| compound | space group | method | calculated minimum vertical gap between the valence and conduction bands [eV] |
|---|---|---|---|
| potassium barium oxide K2BaO2 | R-3m, No. 166 | HSE06 hybrid DFT | 3.08 |
| CeNaCs2F6 elpasolite | - | HSE06 hybrid DFT | 4.46 |
| cesium potassium gold fluoride Cs2KAuF6 | P4/m, No. 83 | HSE06 hybrid DFT | 2.58 |
| HfGe2O6 | P-31m, No. 162 | HSE06 hybrid DFT | 6.06 |